First-principles data

Compound & Space group & Case & Method & Remark & Result \\
\hline
SrZrFe4Ge4 & C2/m & - & DFT-PBEsol & - & ΔHf -0.34 eV per atom \\
InZrS2 & R-3m & - & r2SCAN+rVV10 & - & bare intraband plasma frequency ħω_p 4.36 eV; unscreened plasma energy (minimum over polarisation directions) 2.20 eV; first (lowest) plasmon energy 2.11 eV; width of the transparency window above the plasmon 0.00 eV; percentage of solar radiation absorbed by an opaque slab 49 %; visible light transmittance of a 10 nm film 49 % \\
Al(HPO4)(H2PO4)·H2O & P21/c & - & DFT-r2SCAN & - & r2SCAN band gap without spin-orbit coupling 6.51 eV \\
KGaPaCl6 & P-31c & - & r2SCAN+rVV10 & - & me* (DOS) 25 m_0; electron effective density of states (Nc) at 300 K 3.2e+21 cm⁻³; E(next same-spin CB) − E(lowest CB) 0.00 eV; energy of the opposite-spin conduction band minimum above the CBM 0.34 eV; hole density-of-states effective mass 25 m_0; hole effective density of states (Nv) at 300 K 3.2e+21 cm⁻³ \\
KLi6BiO6 & R-3m & - & DFT-HSE06 & - & ε_inf 3.27; RI 1.81; optical birefringence 0.022; optical reflectivity at photon energies below Eg 0.083; electronic contribution to the polarizability 15.2 Å³ per formula unit \\
Y3Pd7Ge2 & I4/mmm & - & DFT-r2SCAN & - & average QTAIM charge of Y 1.77 e; average QTAIM charge of Pd -0.71 e; average QTAIM charge of Ge -0.15 e \\
K3UCl6 & P21/c & - & r2SCAN+U & - & me* (DOS) 11 m_0; electron effective density of states (Nc) at 300 K 9.3e+20 cm⁻³; E(next same-spin CB) − E(lowest CB) 0.00 eV; energy of the opposite-spin conduction band minimum above the CBM 0.09 eV; hole density-of-states effective mass 35 m_0; hole effective density of states (Nv) at 300 K 5.3e+21 cm⁻³ \\
ScSbTe3 & R3m & temperature: 300 & r2SCAN+rVV10 & - & lattice thermal conductivity κL in the c direction at 300 K from the phonon BTE with the r2SCAN functional 1.29 W/m·K \\
Rb3Ag2F6 & I4/mmm & - & DFT-r2SCAN & - & principal EFG component Vzz at the Ag site -5.29 ×10²¹ V/m²; EFG asymmetry parameter η at the Ag site 0.00 \\
Rb2VBr6 & Immm & - & DFT-HSE06 & - & theoretical minimum vertical gap between the valence and conduction bands 1.51 eV \\
ZrPt5As & P4/mmm & - & DFT-r2SCAN & - & bare intraband plasma frequency ħω_p 2.67 eV; unscreened plasma energy (minimum over polarisation directions) 2.33 eV; first (lowest) plasmon energy 20.97 eV; percentage of solar radiation absorbed by an opaque slab 44 %; visible light transmittance of a 10 nm film 13 %; hyperbolic bandwidth 0.00 eV \\
(20-1)-oriented SiSeS surface & C2/m & S termination above Se, from the bulk band edges & r2SCAN+rVV10 & - & VBM depth below vacuum 6.15 eV \\
Cd2ZnSeTe2 & Imm2 & - & PET-OMAD-S (machine-learned potential) & - & Voigt–Reuss–Hill shear modulus 16.85 GPa; Hill-averaged Young's modulus 45.06 GPa; Hill-averaged Poisson ratio 0.337; longitudinal wave speed cL in a polycrystal 3.450 km s⁻¹; transverse elastic wave velocity in the polycrystal 1.710 km s⁻¹; Debye temperature (elastic) 183.9 K \\
PdPuS2 & P21/c & - & DFT-r2SCAN & - & net spin moment 0.00 Bohr magnetons per atom \\
NbFeGe & Amm2 & neutral Fe vacancy, lattice site 4e, (x, y, z) = (0.5, 0.13, 0.71), at the Fe-rich chemical potential & DFT-r2SCAN & - & formation energy before relaxation 1.21 eV; total moment difference (final − initial) 2.9 μ_B \\
Mg2RuIn & P63/mmc & - & TM & - & mean atomic volume 19.1 Å³/atom \\
BaBiCuSe3 & Pnma & - & DFT-HSE06 & - & theoretical VBM–CBM gap 1.48 eV \\
C13H10N2O & P21 & - & DFT-HSE06 & - & theoretical minimum vertical gap between the valence and conduction bands 3.69 eV; theoretical band gap in the presence of spin-orbit coupling 3.43 eV \\
Zr2N2Se & P63/mmc & +1% biaxial strain in the (0001) plane, other dimensions held & DFT-r2SCAN & - & softest optical mode frequency at q = 0 (negative if unstable) 68.81 cm-1 \\
RbCe2Cl6 & C2/c & - & DFT-HSE06 & - & theoretical minimum vertical gap between the valence and conduction bands 1.14 eV \\
Ca2Au2Al6Si3 & I4mm & - & DFT-r2SCAN & - & volume-specific absorption cross-section σ_abs/V of a small sphere in H₂O (400–700 nm) 11 μm²/μm³; volume-specific absorption cross-section σ_abs/V of a small sphere in H₂O (700–1350 nm) 6.0 μm²/μm³ \\
AuPS2 & Pm & - & r2SCAN+D4 & - & directionally averaged hole effective mass (harmonic mean) 0.826 m_0 \\
Mg3MoN4 & Pmn21 & O on the N site, 4b site (0.23, 0.68, 0.6), in equilibrium with the compound's decomposition products & r2SCAN with HSE06 band edges & further charges may be stable & E_form at the VBM (q = 0) 2.19 eV \\
KNa2Cl3 & P-3m1 & - & DFT-HSE06 & - & theoretical minimum vertical gap between the valence and conduction bands 6.43 eV; theoretical band gap in the presence of spin-orbit coupling 6.40 eV \\
SrMgAg4 & F-43m & - & DFT-r2SCAN & - & B0 62 GPa \\
(010)-oriented CaInBr3 surface & Cmcm & 13.8 Å slab & DFT-PBEsol & - & VBM depth below vacuum 5.65 eV \\
GaAtCl & C2/m & - & r2SCAN+rVV10 & - & E_hull 5 meV atom⁻¹; calculated density 4.99 g/cc; ΔHf (incl. SOC) -0.737 eV per atom \\
La4AuTe2Se & P2/m & - & r2SCAN+rVV10 & - & CIE L* 53; CIELAB red-green coordinate a* 15; CIE 1976 b* coordinate 0.00; C* 15 \\
ScAg2GaS4 & C2 & I-4 order & DSH & - & theoretical VBM–CBM gap 3.48 eV \\
Heusler TmPd2Sn & - & - & DFT-r2SCAN & - & reflectance (λ = 450 nm) 29 %; reflectance (λ = 550 nm) 58 %; reflectance (λ = 633 nm) 60 %; reflectance (λ = 650 nm) 62 % \\
MgNi(TeO3)2 & C2/c & - & r2SCAN+U & - & principal EFG component Vzz at the Mg site -0.62 ×10²¹ V/m²; EFG asymmetry parameter η at the Mg site 0.57; Mg quadrupolar coupling constant CQ (absolute value) 2.96 MHz; max. NQR freq. (Mg) 0.841 MHz; principal EFG component Vzz at the Ni site -0.70 ×10²¹ V/m²; EFG asymmetry parameter η at the Ni site 0.06 \\
NaH2I & P21/m & - & PBEsol+D3(BJ) & without LO-TO splitting & highest optical phonon frequency at Γ 3970 cm-1 \\